First-principles data

## tetragonal platinum(II) sulfide
PET-OMat-S (machine-learned potential) results
unit-cell volume (4 atoms): 76.06 Å³

## AlGaLi2Mg2O6 [#5]
MACE-MPA-0 (machine-learned potential) results
volume of the conventional unit cell: 214.1 Å³
number of atoms in the cell: 24

## Ba3Nb16O23 [#65]
DFT-r2SCAN results
cell volume V: 1091 Å³
number of atoms in the cell: 84
volume per atom: 12.99 Å³

## Fe2Co3 [R-3m]
MACE-MPA-0 (machine-learned potential) results
remark: not the ground state
unit cell volume (hexagonal axes): 172.8 Å³
number of atoms in the cell: 15
volume per atom: 11.52 Å³